DFT results

At the r2SCAN+rVV10 shifted to the HSE06 gap level, rhombohedral Pb₄SnPoS₄ (space group R3m, No. 160) shows a refractive index at 589 nm (E ⊥ c) of 5.47 and an index of refraction for c-polarized light (589 nm) of 5.21.

At the r2SCAN+rVV10 with HSE06 band edges level, an antimony substitutional on tin (Sb_Sn) in hexagonal La₃CuSnSe₇ (space group P6₃, No. 173) shows a charge-state transition level (+/0) referenced to the VBM of 1.06 eV, a charge-state transition level (+/0) under the CBM of 1.12 eV, a charge-state transition level (0/-) referenced to the VBM of 1.27 eV and a charge-state transition level (0/-) under the CBM of 0.91 eV.

According to SevenNet-0 (machine-learned potential), orthorhombic Ir₃CuZn₄ (space group Pmmm, No. 47) has an average volume per atom of 13.9 A^3/atom.

At the r²SCAN level, Cs2NaTiCl6 (space group Fm-3m) (at 3 GPa) shows a magnetic moment per atom of 0.10 Bohr magnetons per atom.